First-principles data

At the TPSS level, Sr2TiMnSe6 (Fm-3m, No. 225) (remark: another spin order may be lower) shows a magnetic moment of 3.68 μB per formula unit.

At the r²SCAN+rVV10 level, delafossite LuAgO2 shows a magnetic moment of 0.00 μB per formula unit.